## Ag3AuF12 [P-1], (001) surface, terminated by a half layer of F over F and F
r2SCAN results
mean surface energy γ: 0.30 J/m2
mean tensile surface stress averaged over in-plane directions: 0.3 N/m

## Ba2TmNbO6 [Fm-3m], (100) surface, terminated by O over 2 Ba and, on the other side, terminated by TmNbO4 over O
r2SCAN results
mean surface energy γ: 1.13 J/m2
filled surface-state position with respect to the VB maximum: 0.73 eV
energy of the lowest unoccupied surface state below the CBM: 0.17 eV
mean tensile surface stress averaged over in-plane directions: 1.7 N/m

## CaLaPdAu [Amm2], (001) surface, terminated by La over Pd and, on the other side, terminated by Ca over Au
r2SCAN results
mean surface energy γ: 0.70 J/m2
mean tensile surface stress averaged over in-plane directions: 1.0 N/m

## Zr2InC MAX phase [P63/mmc], (0001) surface, ending in Zr over C and, on the other side, ending in In over Zr
r2SCAN results
mean surface energy γ: 1.74 J/m2
mean tensile surface stress averaged over in-plane directions: 2.4 N/m